Simulation summary

According to r2SCAN+rVV10, YTe3 (space group Cmcm) has a per-axis rms displacement of Y atoms from equilibrium at 298 K of 0.094 angstrom and a per-axis rms displacement of Te atoms from equilibrium at 298 K of 0.099 angstrom.
At the DFT (r2SCAN) level, the (100) surface of tetragonal Ga$_{4}$Sm$_{9}$ (space group No. 87) (terminated by Sm over SmGa and, on the other side, terminated by Sm over Sm and SmGa) shows an average surface energy of the two slab faces of 1.08 J/m² and an isotropic part of the mean tensile surface stress of 1.0 N/m.